First-principles data

Task: estimate the r2SCAN+rVV10 result for TaMo2C2 (R-3m).
Answer: volume of the unit cell (hexagonal axes, 15 atoms) 178.3 Å³ and volume per atom 11.88 Å³

Task: estimate the PET-OMat-S (machine-learned potential) result for trigonal Pb2Ag5O6 (P-31m, no. 162).
Answer: volume of the unit cell 206.0 Å³, number of formula units Z 1 and volume per atom 15.84 Å³

Q: What does GGA-PBEsol give for trigonal In2NSb (P3m1, no. 156)?
A: The volume of the unit cell is 93.83 Å³ and the number of atoms in the cell is 4.

Q: What does GGA-PBEsol give for C40 VSi2 (P6422)?
A: The volume of the unit cell is 112.0 Å³ and the number of formula units Z is 3.

Task: estimate the GGA-PBEsol result for rutile-type RuO2.
Answer: volume of the unit cell (Z = 2) 61.68 Å³ and volume per atom 10.28 Å³

Task: estimate the GGA-PBEsol result for hexagonal ZnTe (P6_422, no. 181).
Answer: volume of the unit cell 150.9 Å³ and number of atoms in the cell 6

Task: estimate the GGA-PBEsol result for BaV2F6 (P-31m) (remark: not the ground state).
Answer: volume of the unit cell (Z = 1) 142.8 Å³ and volume per atom 15.87 Å³

Q: What does r2SCAN+rVV10 give for CaPtO3 (Cmcm)?
A: The volume of the unit cell is 226.0 Å³, the number of formula units Z is 4 and the volume per atom is 11.30 Å³.

Task: estimate the r2SCAN+rVV10 result for trigonal SnAlO2 (P-3, no. 147).
Answer: volume of the unit cell (Z = 6) 364.8 Å³

Q: What does LC-ωPBE give for monoclinic Pb3MgS4 (C2/m, no. 12)?
A: The volume of the unit cell (Z = 2) is 386.4 Å³.

Q: What does GGA-PBE give for orthorhombic MoCd2C2 (Imm2, no. 44)?
A: The volume of the unit cell (10 atoms) is 193.3 Å³ and the volume per atom is 19.33 Å³.

Task: estimate the r²SCAN result for orthorhombic TiSbTe (Immm, no. 71).
Answer: volume of the unit cell (Z = 4) 279.8 Å³

Task: estimate the GGA-PBEsol result for orthorhombic Ta2O5 (Pbam, no. 55).
Answer: volume of the unit cell (Z = 2) 243.7 Å³

Q: What does r2SCAN+U+rVV10 give for monoclinic CrBiCsCl6 (C2, no. 5)?
A: The volume of the unit cell is 612.5 Å³, the number of formula units Z is 2 and the volume per atom is 34.03 Å³.

Q: What does HSE give for tetragonal Au8NbTi (P4/m, no. 83)?
A: The volume of the unit cell (Z = 1) is 172.4 Å³ and the volume per atom is 17.24 Å³.

Q: What does PET-OMAD-S (machine-learned potential) give for cubic ZrYF6 (Fm-3m, no. 225)?
A: The volume of the unit cell is 622.4 Å³ and the number of formula units Z is 4.

Task: estimate the r²SCAN result for tetragonal Ir4RuNb5 (P4/mmm, no. 123).
Answer: volume of the unit cell 158.2 Å³, number of atoms in the cell 10 and volume per atom 15.82 Å³

Task: estimate the r²SCAN result for cubic PdBaSi (P2_13, no. 198).
Answer: volume of the unit cell (12 atoms) 301.2 Å³ and volume per atom 25.10 Å³

Q: What does DFT-LDA give for cubic SnBaO3 (Pm-3m, no. 221)?
A: The volume of the unit cell is 68.53 Å³ and the number of atoms in the cell is 5.

Q: What does r2SCAN+rVV10 give for trigonal In3As2P (P3m1, no. 156)?
A: The volume of the unit cell is 163.3 Å³ and the number of atoms in the cell is 6.

Task: estimate the HSE result for rhombohedral ZrBi2SnO6 (R3, no. 146).
Answer: volume of the unit cell (hexagonal axes) 460.8 Å³ and number of atoms in the cell 30

Q: What does r²SCAN give for orthorhombic CdBe2S2Se (Cmc2_1, no. 36)?
A: The volume of the unit cell (Z = 4) is 438.2 Å³.

Q: What does r²SCAN give for monoclinic Rh3LaAs2 (C2/m, no. 12)?
A: The volume of the unit cell (Z = 6) is 631.4 Å³.

Task: estimate the PBE+U result for cubic HgFe6O8 (Fm-3m, no. 225).
Answer: volume of the unit cell 889.2 Å³, number of atoms in the cell 60 and volume per atom 14.82 Å³